Computed values

Q: What does r²SCAN+rVV10 give for barium rhodium bismuth arsenide (BaRhBiAs) in No. 129?
A: The magnetisation is 0.052 T and the spin polarisation at Fermi level is 8 %.

Q: What does r2SCAN meta-GGA give for MgV4S8 in F-43m?
A: The magnetisation is 0.29 T.

Task: estimate the r²SCAN+rVV10 result for C16H32CuN14O6 in P-1.
Answer: magnetisation 0.019 T

Task: estimate the r²SCAN+U result for strontium manganese oxide (Sr3Mn2O6) in No. 167.
Answer: magnetisation 0.16 T

Q: What does r2SCAN meta-GGA give for Eu2Zn2O2SeS in No. 156?
A: The magnetisation is 1.05 T and the spin polarisation at Fermi level is 89 %.

Task: estimate the r2SCAN meta-GGA result for lithium copper plutonium sulfide (LiCuPuS3) in No. 11.
Answer: magnetisation 0.41 T and spin polarisation at Fermi level 97 %

Task: estimate the r²SCAN+U result for Tl2Fe2O7 in R-3m.
Answer: magnetisation 0.74 T and spin polarisation at Fermi level 93 %

Task: estimate the r2SCAN meta-GGA result for Ti3Zn7 in C2/m.
Answer: magnetisation 0.028 T and spin polarisation at Fermi level -22 %

Q: What does r²SCAN+rVV10 give for rubidium copper plutonium telluride (Rb2Cu2PuTe4) in No. 12?
A: The magnetisation is 0.18 T and the spin polarisation at Fermi level is 64 %.

Q: What does r²SCAN+rVV10 give for sodium manganese titanium telluride (Na2Mn2TiTe6) in No. 12?
A: The magnetisation is 0.30 T and the spin polarisation at Fermi level is 82 %.

Q: What does r²SCAN+U+rVV10 give for HgVSbI6 in No. 149?
A: The magnetisation is 0.089 T and the spin polarisation at Fermi level is -19 %.

Task: estimate the r²SCAN+U result for cerium silver manganese fluoride (CeAgMnF6) in No. 163.
Answer: magnetisation 0.49 T

Task: estimate the r2SCAN meta-GGA result for Y12Fe6Bi intermetallic in No. 204.
Answer: magnetisation 0.21 T and spin polarisation at Fermi level -16 %

Task: estimate the r2SCAN meta-GGA result for Sc11Mg9Pt4 intermetallic in No. 65.
Answer: magnetisation 0.027 T and spin polarisation at Fermi level -2 %

Task: estimate the r²SCAN+U result for Na2Ni(SO4)2·4H2O in P21/c.
Answer: magnetisation 0.096 T

Task: estimate the r2SCAN meta-GGA result for ScFe12 intermetallic in No. 139.
Answer: magnetisation 2.13 T and spin polarisation at Fermi level -46 %

Q: What does r²SCAN+U give for Fe3Pa(BO3)4 in No. 1?
A: The magnetisation is 0.17 T.

Q: What does r²SCAN+U+rVV10 give for potassium silver molybdenum chloride (KAg2MoCl8) in No. 2?
A: The magnetisation is 0.040 T and the spin polarisation at Fermi level is 63 %.

Q: What does r²SCAN+U+rVV10 give for sodium titanium bromide (NaTiBr4) in No. 10?
A: The magnetisation is 0.069 T.

Task: estimate the r2SCAN meta-GGA result for Ti4TaFe intermetallic in No. 12.
Answer: magnetisation 0.057 T and spin polarisation at Fermi level 17 %

Task: estimate the r²SCAN+U result for rubidium scandium vanadium fluoride (Rb2ScV3F12) in No. 166.
Answer: magnetisation 0.32 T and spin polarisation at Fermi level 100 %

Task: estimate the r²SCAN+rVV10 result for rubidium zinc ruthenium chloride (RbZnRuCl6) in No. 149.
Answer: magnetisation 0.047 T

Q: What does r²SCAN+U give for silver copper manganese oxide (AgCu3Mn4O12) in No. 204?
A: The magnetisation is 0.11 T and the spin polarisation at Fermi level is 67 %.

Task: estimate the r²SCAN+rVV10 result for potassium protactinium uranium sulfide (K3PaU3S8) in No. 166.
Answer: magnetisation 0.27 T and spin polarisation at Fermi level 100 %